Computed values

With r2SCAN meta-GGA, we obtain for Y2ScGaN in P4/mmm, No. 123 an yttrium 4d occupation number per atom of 1.9, a normalized first moment of the occupied Y 4d projected density of states about E_F of -2.48 eV, a scandium 3d occupation number per atom of 1.6, a normalized first moment of the occupied Sc 3d projected density of states about E_F of -2.17 eV, a gallium 4s occupation number per atom of 1.2 and a normalized first moment of the occupied Ga 4s projected density of states about E_F of -6.48 eV.

With r2SCAN meta-GGA, we obtain for ScRuRhGe in F-43m a bulk modulus of 199 GPa.

With r2SCAN meta-GGA, we obtain for LiNbF6 in R-3, No. 148 a Nb–F nearest-neighbor distance of 1.90 angstrom and a Li–F nearest-neighbor distance of 2.01 angstrom.

Calculations on FeBr2 in Ibam with r2SCAN+U+rVV10 yield a density-of-states mass of conduction electrons of 11 m₀, a N_c at 300 K of 9.6e+20 cm⁻³, an energy offset of the next same-spin conduction band of 0.17 eV, a hole effective mass m_h* of 5.4 m₀, a hole density-of-states effective mass of 8.4 m₀ and a valence band effective density of states N_v at 300 K of 6.1e+20 cm⁻³.

Calculations on HfTiFe2Ir2Ga2 in P-4m2, No. 115 with r2SCAN meta-GGA yield an energy above the ground-state hull of 110 meV atom⁻¹, a cohesive energy per atom of 5.60 eV/atom, a ρ of 12.9 g/cm3 and a ΔH_f (incl. SOC) of -0.558 eV/atom.

Calculations on Y2RuAl3 in P63/mmc, No. 194 with r2SCAN meta-GGA yield an electronic density of states at the Fermi level N(E_F) of 0.46 per eV per atom.

With r2SCAN meta-GGA, we obtain for AgTaWO6 in P-31c, No. 163 a modulus of rigidity (G) of 27.7 GPa, an E of 74.8 GPa, a Poisson's ratio of 0.35, a ρ of 7.92 g/cm3, a bulk modulus B of 59.9 GPa and a universal anisotropy index A^U of 3.4.

With r2SCAN + spin-orbit coupling, we obtain for HgGeS in Pmmn, No. 59 (remark: The undoped crystal's own electrons and holes change the coefficient by 10 μV/K or more up to 10²⁰ per cm³ at 300 K, up to 10²⁰ at 600 K and up to 10²⁰ at 900 K, and the second set's often at heavier doping and lower temperature too. Those values, of which some even have their sign reversed, hang on the overlap, and on giving electrons and holes the same relaxation time. r2SCAN can close a real gap. HSE06 gives these bands no gap) an intrinsic c-axis thermopower at 300 K of -2 μV/K, an intrinsic c-axis thermopower at 600 K of -7 μV/K and an intrinsic c-axis thermopower at 900 K of -23 μV/K.

Calculations on Y2MnNi3Ga4 in P-4m2, No. 115 with r2SCAN meta-GGA yield a mean Bader basin volume V_Bader of Y of 15.4 Å3, a mean Bader basin volume V_Bader of Mn of 14.8 Å3, a mean Bader basin volume V_Bader of Ni of 16.8 Å3 and a mean Bader basin volume V_Bader of Ga of 17.4 Å3.

Calculations on Ag2CdGeS4 in I-4 (+1.5% biaxial strain in the (001) plane) with LMBJ yield a computed E_g (direct) of 1.996 eV. In experiments on unstrained Ag2CdGeS4 (orthorhombic, Pna2_1, Pna21), the band gap is 2.32 eV.

With Stillinger-Weber (force field), we obtain for Zn4Hg3S6Se in R3m, No. 160 (at 1 GPa) a wavenumber of the lowest-lying optical phonon at the Brillouin zone centre (negative if imaginary) of 26.76 cm-1.

With r2SCAN meta-GGA, we obtain for Sc3FeRh2 in P4/mmm (remark: doubtful) a wavenumber of the lowest-lying optical phonon at the Brillouin zone centre (negative if imaginary) of 93.89 cm-1.

Calculations on LaRhPdSn in P-6m2, No. 187 with r2SCAN meta-GGA yield a real relative permittivity (n² − k²) at 633 nm of -1.8 and an imaginary part of the relative permittivity at 633 nm of 15.

Calculations on Mg2HgPo3 in Fdd2, No. 43 with HSE06 hybrid DFT (remark: without spin-orbit coupling) yield a computed E_g of 0.72 eV.

With PET-MAD-S 1.6 (machine-learned potential), we obtain for Hf3Ti2TaN6 in C2/m, No. 12 a mean atomic volume of 10.8 A^3/atom.

With r2SCAN+rVV10, we obtain for FrLa2AgS4 in Cmcm, No. 63 a computed E_g of 1.76 eV.

With HSE06 hybrid DFT, we obtain for As on N's site next to B on Ga's site in wurtzite GaN in P63mc (remark: As_N–B_Ga(+4) may not be converged) an association energy for p-type limit, E_F = E_v (> 0 is attractive) of 2.08 eV.

With GGA-PBEsol, we obtain for Ag2HgSiS4 in I-42m, No. 121 a wavenumber of the lowest-lying optical phonon at the Brillouin zone centre (negative if imaginary) of 25.33 cm-1.

Calculations on Na2Nb2Se3S (11-20) in P3m1, No. 156 (slab thickness = 7.0 Å) with GGA-PBEsol yield a CBM depth below vacuum of 3.46 eV.

With r2SCAN meta-GGA, we obtain for CaYAuIn in P4mm, No. 99 a computed E_g of 0.00 eV.

Calculations on RbKFe2P2 in P4mm, No. 99 with r2SCAN+rVV10 yield a mean Bader basin volume V_Bader of Rb of 39.8 Å3, a mean Bader basin volume V_Bader of K of 42.9 Å3, a mean Bader basin volume V_Bader of Fe of 12.2 Å3 and a mean Bader basin volume V_Bader of P of 28.2 Å3.

With r2SCAN meta-GGA, we obtain for Ti2Ta8Ru in C2/m, No. 12 a computed band gap with SOC of 0.00 eV.

With r2SCAN + spin-orbit coupling, we obtain for Ba4Te2SeS in P2/m, No. 10 a σ/τ (undoped, 900 K) of 0.00015 ×10¹⁸ per Ω m s.

Calculations on Ga2Al6N6AsP in Cm, No. 8 ([100] axis strained uniaxially by +3%) with SOGGA yield a computed E_g of 0.00 eV.